At the HSE06 level, rhombohedral Y₂AsN (No. 166) shows a calculated bandgap of 0.0 eV.
At the HSE06 level, cubic Fr₂YbAgCl₆ (No. 225) shows a calculated bandgap of 2.6 eV.
At the r²SCAN level, trigonal Ba₆RhPd (No. 163) shows a calculated bandgap of 0.0 eV.
According to HSE06, monoclinic Sr₂GdNbO₆ (No. 14) has a calculated bandgap of 4.7 eV.
According to HSE06, the (11-20) surface of Ba2SnTe3 (P-3m1) (4.8 Å film) has a calculated bandgap of 2.3 eV.
At the B3LYP level, La2Zr2O7 (Fd-3m) shows a calculated bandgap of 6.0 eV.
At the HSE06 with spin-orbit coupling level, LiIn5Se4S4 (F-43m) shows a calculated bandgap of 1.2 eV.
At the HSE06 level, Na3Li3ZnF8 (R-3m) shows a calculated bandgap of 7.9 eV.
According to r²SCAN+rVV10, rhombohedral ordered In₀.₆Al₀.₄As₀.₂Sb₀.₈ (No. 160) (remark: doubtful: so small a gap may close between the k-points) has a calculated bandgap of 0.0 eV.
At the HSE06 level, monoclinic Ho₂O₂(SO₄) (No. 15) (remark: 4f levels left out) shows a calculated bandgap of 7.1 eV.
At the GW (G₀W₀@r²SCAN) level, rhombohedral La₃BiO₆ (No. 148) (start: r²SCAN) shows a calculated bandgap of 4.5 eV.
According to r²SCAN+rVV10, monoclinic KSn₂Br₆ (No. 12) has a calculated bandgap of 0.0 eV.
At the HSE06 level, AlVO4 (P-1) shows a calculated bandgap of 4.7 eV.
According to HSE06, rhombohedral AgScS₂ (No. 160) has a calculated bandgap of 2.2 eV.
At the evGW0@PBEsol level, tetragonal ordered Mg₀.₂Cd₀.₈S (No. 82) shows a calculated bandgap of 2.5 eV.
According to HSE06, trigonal ordered MgSe₀.₅S₀.₅ (No. 156) has a calculated bandgap of 3.9 eV.